Computed values

We ran PET-OMat, harmonic, at constant volume, on a structure that the potential relaxed and DFT didn't on BaV2Sb2 [P-1] and found that its harmonic heat capacity at 298 K by a learned potential is 118.5 J/(mol K).
When Li2Sc3P3S [P3m1] is calculated with a learned potential, harmonic, at constant volume, without any electrons' part, on a structure that the potential relaxed and DFT didn't, the harmonic heat capacity at 298 K by a learned potential is 192.6 J/(mol K).